Cs2K3H5 (C2/m) was studied in r2SCAN+rVV10, where its energy above the convex hull equals 19 meV per atom, its cohesive energy of the solid equals 1.89 eV per atom and its mass per unit volume equals 2.48 g cm⁻³.